Calculated properties

rhombohedral SrPb₂Zr₂Nb₂O₁₂ [#166] / PBEsol / cell volume (hexagonal axes, Z = 3): 794.3 Å³
hexagonal tin oxide SnO₂ [#180] / PET-OMat-S (machine-learned potential) / unit-cell volume (Z = 3): 208.3 Å³ / volume per atom: 23.15 Å³
orthorhombic cesium gold telluride CsAuTe [#51] / PBE / unit-cell volume: 272.2 Å³ / number of formula units Z: 2
cubic CdGa₇ intermetallic [#225] / PBEsol / unit-cell volume: 583.6 Å³ / number of atoms in the cell: 32
rhombohedral KSbSeTe [#160] / PET-OMAD-S (machine-learned potential) / cell volume V (hexagonal axes, 12 atoms): 379.8 Å³
rhombohedral Cd₂Zn₃S₃Se₂ [#160] / PET-OMat-S (machine-learned potential) / unit cell volume (hexagonal axes): 717.7 Å³ / number of formula units Z: 3
trigonal gold silver antimonide Au₅Ag₄Sb [#156] / SOGGA / cell volume V: 195.0 Å³ / number of formula units Z: 1
Hf3Zn2 [P4/mmm] / PET-MAD-S 1.6 (machine-learned potential) / volume of the conventional unit cell (Z = 2): 186.2 Å³
triclinic Mo₂TcSe₃I [#2] / r²SCAN+rVV10 / conventional cell volume: 310.1 Å³ / number of atoms in the cell: 14
orthorhombic Ba₂Ni₂Cu intermetallic [#71] / r2SCAN / cell volume V: 235.5 Å³ / number of formula units Z: 2
TaTe5 [Cmcm] / r²SCAN+D4 / unit cell volume (24 atoms): 772.8 Å³
CaTiIrAl [P4222] / PET-OMAD-S (machine-learned potential) / unit cell volume (Z = 4): 267.3 Å³